{"compound": "amorphous Ge34Te66", "method": "r2SCAN+rVV10", "remark": "a learned potential made the glass; its conductivities tend to be high", "Cahill-Pohl minimum thermal conductivity at 300 K [W/(m K)]": 0.26, "Cahill-Pohl minimum thermal conductivity at high temperature [W/(m K)]": 0.26, "longitudinal speed of sound [km/s]": 2.35, "transverse speed of sound [km/s]": 1.27}
{"compound": "Hf₀.₇Sr₀.₃O₁.₇ glass", "method": "r2SCAN+rVV10", "remark": "a learned potential made the glass", "Cahill-Pohl minimum thermal conductivity at 300 K [W/(m K)]": 0.78, "Cahill-Pohl minimum thermal conductivity at high temperature [W/(m K)]": 0.85, "longitudinal speed of sound [km/s]": 4.33, "transverse speed of sound [km/s]": 2.29}
{"compound": "Sn₀.₅₂In₀.₃₈Zn₀.₁Ox glass", "method": "r2SCAN+rVV10", "remark": "a learned potential made the glass", "Cahill-Pohl minimum thermal conductivity at 300 K [W/(m K)]": 0.92, "Cahill-Pohl minimum thermal conductivity at high temperature [W/(m K)]": 1.0, "longitudinal speed of sound [km/s]": 5.05, "transverse speed of sound [km/s]": 2.56}
{"compound": "Ti₀.₇₄Nb₀.₂Bi₀.₀₆O₂.₀₇ glass", "method": "r2SCAN+rVV10", "remark": "a learned potential made the glass", "Cahill-Pohl minimum thermal conductivity at 300 K [W/(m K)]": 1.1, "Cahill-Pohl minimum thermal conductivity at high temperature [W/(m K)]": 1.3, "longitudinal speed of sound [km/s]": 5.84, "transverse speed of sound [km/s]": 3.09}
{"compound": "Hf₀.₆Al₀.₁₆Zr₀.₁₆Ta₀.₀₈O₁.₉₆ glass", "method": "r2SCAN+rVV10", "remark": "a learned potential made the glass", "Cahill-Pohl minimum thermal conductivity at 300 K [W/(m K)]": 0.97, "Cahill-Pohl minimum thermal conductivity at high temperature [W/(m K)]": 1.1, "longitudinal speed of sound [km/s]": 5.11, "transverse speed of sound [km/s]": 2.64}
{"compound": "Ta₀.₅Y₀.₅O₂ glass", "method": "r2SCAN+rVV10", "remark": "a learned potential made the glass", "Cahill-Pohl minimum thermal conductivity at 300 K [W/(m K)]": 0.86, "Cahill-Pohl minimum thermal conductivity at high temperature [W/(m K)]": 0.95, "longitudinal speed of sound [km/s]": 4.69, "transverse speed of sound [km/s]": 2.44}
{"compound": "S₀.₅₈As₀.₄₂ glass", "method": "r2SCAN+rVV10", "remark": "a learned potential made the glass; its conductivities tend to be high", "Cahill-Pohl minimum thermal conductivity at 300 K [W/(m K)]": 0.32, "Cahill-Pohl minimum thermal conductivity at high temperature [W/(m K)]": 0.33, "longitudinal speed of sound [km/s]": 2.51, "transverse speed of sound [km/s]": 1.35}
{"compound": "Ta₀.₅₂Ba₀.₁₉Ga₀.₁₇Ge₀.₁₂O₁.₉₈ glass", "method": "r2SCAN+rVV10", "remark": "a learned potential made the glass", "Cahill-Pohl minimum thermal conductivity at 300 K [W/(m K)]": 0.70, "Cahill-Pohl minimum thermal conductivity at high temperature [W/(m K)]": 0.75, "longitudinal speed of sound [km/s]": 3.93, "transverse speed of sound [km/s]": 2.08}
{"compound": "Se-Sb-Te glass (20 at.% Sb and 20 at.% Te, balance Se)", "method": "r2SCAN+rVV10", "remark": "a learned potential made the glass; its conductivities tend to be high", "Cahill-Pohl minimum thermal conductivity at 300 K [W/(m K)]": 0.26, "Cahill-Pohl minimum thermal conductivity at high temperature [W/(m K)]": 0.26, "longitudinal speed of sound [km/s]": 2.22, "transverse speed of sound [km/s]": 1.19}
{"compound": "amorphous In66Mg29Ge5 oxide", "method": "r2SCAN+rVV10", "remark": "a learned potential made the glass", "Cahill-Pohl minimum thermal conductivity at 300 K [W/(m K)]": 0.94, "Cahill-Pohl minimum thermal conductivity at high temperature [W/(m K)]": 1.1, "longitudinal speed of sound [km/s]": 5.19, "transverse speed of sound [km/s]": 2.63}
{"compound": "Se₀.₄₉S₀.₂₉As₀.₂₂ glass", "method": "r2SCAN+rVV10", "remark": "a learned potential made the glass; its conductivities tend to be high", "Cahill-Pohl minimum thermal conductivity at 300 K [W/(m K)]": 0.25, "Cahill-Pohl minimum thermal conductivity at high temperature [W/(m K)]": 0.26, "longitudinal speed of sound [km/s]": 2.14, "transverse speed of sound [km/s]": 1.11}
{"compound": "Se₀.₄₃Ge₀.₃₄Si₀.₂₃ glass", "method": "r2SCAN+rVV10", "remark": "a learned potential made the glass; its conductivities tend to be high", "Cahill-Pohl minimum thermal conductivity at 300 K [W/(m K)]": 0.44, "Cahill-Pohl minimum thermal conductivity at high temperature [W/(m K)]": 0.45, "longitudinal speed of sound [km/s]": 3.35, "transverse speed of sound [km/s]": 1.92}
{"compound": "amorphous Ta58Ga42 oxide", "method": "r2SCAN+rVV10", "remark": "a learned potential made the glass", "Cahill-Pohl minimum thermal conductivity at 300 K [W/(m K)]": 0.81, "Cahill-Pohl minimum thermal conductivity at high temperature [W/(m K)]": 0.88, "longitudinal speed of sound [km/s]": 4.25, "transverse speed of sound [km/s]": 2.34}
{"compound": "amorphous Ge23As17Se60", "method": "r2SCAN+rVV10", "remark": "a learned potential made the glass; its conductivities tend to be high", "Cahill-Pohl minimum thermal conductivity at 300 K [W/(m K)]": 0.27, "Cahill-Pohl minimum thermal conductivity at high temperature [W/(m K)]": 0.27, "longitudinal speed of sound [km/s]": 2.24, "transverse speed of sound [km/s]": 1.23}
{"compound": "Ge₀.₄₅Se₀.₂₉Te₀.₁₅Sb₀.₁₁ glass", "method": "r2SCAN+rVV10", "remark": "a learned potential made the glass; its conductivities tend to be high", "Cahill-Pohl minimum thermal conductivity at 300 K [W/(m K)]": 0.36, "Cahill-Pohl minimum thermal conductivity at high temperature [W/(m K)]": 0.37, "longitudinal speed of sound [km/s]": 2.86, "transverse speed of sound [km/s]": 1.60}
{"compound": "S₀.₆₇Ge₀.₂₅Se₀.₀₈ glass", "method": "r2SCAN+rVV10", "remark": "a learned potential made the glass; its conductivities tend to be high", "Cahill-Pohl minimum thermal conductivity at 300 K [W/(m K)]": 0.30, "Cahill-Pohl minimum thermal conductivity at high temperature [W/(m K)]": 0.30, "longitudinal speed of sound [km/s]": 2.45, "transverse speed of sound [km/s]": 1.30}